According to PBEsol, monoclinic Hf1 Mo2 Nb6 (space group C2/m) has a unit cell volume (Z = 2) of 312.0 Å³.
At the r²SCAN+rVV10+SOC level, tetragonal Au8 Ge1 (space group I4/mmm) shows a conventional cell volume (18 atoms) of 309.0 Å³.
According to PBEsol+D3, monoclinic S1 Sb2 Se1 Te1 (space group C2/m) has a cell volume of 531.8 Å³ and a number of formula units Z of 4.
According to PBEsol, monoclinic P1 Pd5 (space group C2/m) has a unit-cell volume (Z = 4) of 341.8 Å³ and a volume per atom of 14.24 Å³.
According to HSEsol, orthorhombic Ge2 Ta1 (space group Fddd) has a conventional cell volume of 378.2 Å³, a number of atoms in the cell of 24 and a volume per atom of 15.76 Å³.
According to r²SCAN, monoclinic O6 Pb2 Tc1 Ti1 (space group Pc) has a volume of the conventional unit cell (20 atoms) of 251.2 Å³.
According to SCAN, TiAuIn (space group F-43m) has a conventional cell volume of 243.4 Å³, a number of atoms in the cell of 12 and a volume per atom of 20.29 Å³.
At the PBEsol level, BaBC7 (space group Amm2) shows a unit cell volume (Z = 2) of 234.4 Å³ and a volume per atom of 13.02 Å³.
At the r²SCAN level, rhombohedral Cs1 S2 Y1 (space group R-3m) shows a conventional cell volume (hexagonal axes) of 349.9 Å³ and a number of atoms in the cell of 12.
According to r²SCAN, orthorhombic Mn4 N1 Ti4 (space group Pmna) has a volume of the unit cell (54 atoms) of 728.5 Å³ and a volume per atom of 13.49 Å³.
According to HSE06, orthorhombic Au1 Ca2 Pt1 (space group Amm2) has a cell volume V of 195.4 Å³ and a number of formula units Z of 2.
At the r²SCAN level, monoclinic Ca2 O7 P2 (space group C2/m) shows a unit-cell volume (22 atoms) of 287.1 Å³ and a volume per atom of 13.05 Å³.
According to PBEsol, monoclinic As1 Sc4 Se2 Te2 (space group C2/m) has a cell volume of 422.6 Å³, a number of formula units Z of 2 and a volume per atom of 23.48 Å³.
According to HSE06, orthorhombic As1 Ga1 In3 P1 Sb2 (space group Amm2) has a cell volume V of 471.5 Å³, a number of formula units Z of 2 and a volume per atom of 29.47 Å³.
According to rev-vdW-DF2, Cu2VTe3Se (space group Cm) has a conventional cell volume (14 atoms) of 368.7 Å³.
At the HSE06 level, orthorhombic Li4 O12 Ti5 (space group Imma) shows a cell volume V (Z = 4) of 869.4 Å³.
According to PET-OMat-S (machine-learned potential), CuGa3 (space group P42/mnm) has a cell volume of 290.9 Å³, a number of formula units Z of 4 and a volume per atom of 18.18 Å³.
At the LDA level, monoclinic Au3 Ti2 (space group C2/m) (remark: doubtful) shows a cell volume of 160.3 Å³ and a number of atoms in the cell of 10.
At the EAM (force field) level, rhombohedral Fe3 Ni4 (space group R3) shows a unit-cell volume (hexagonal axes) of 235.7 Å³ and a number of atoms in the cell of 21.
According to PET-MAD-S 1.6 (machine-learned potential), rhombohedral Cu2 Se1 Te2 (space group R-3m) has a cell volume (hexagonal axes, Z = 3) of 335.6 Å³.
According to r²SCAN, monoclinic B3 Fe2 (space group P2_1/m) has a cell volume of 155.0 Å³, a number of atoms in the cell of 20 and a volume per atom of 7.750 Å³.
At the r²SCAN level, Rb2ZrBr6 (space group Fm-3m) shows a unit-cell volume (Z = 4) of 1247 Å³.
At the r²SCAN+D4 level, BiSeI (space group Pnma) shows a unit-cell volume (12 atoms) of 403.3 Å³.
According to r²SCAN, V3W11Mo2SnAs (space group I4mm) has a cell volume V of 576.4 Å³ and a number of atoms in the cell of 36.